Calculated properties

Q: What does r2SCAN+rVV10 give for BaCaTe2 [C2/m]?
A: The pressure coefficient of the band gap dE_g/dP is -74.2 meV/GPa, the calculated volumetric deformation potential of the energy gap is 2.63 eV, the calculated logarithmic volume derivative of the minimum direct bandgap is 2.02 eV and the incompressibility K is 35.5 GPa.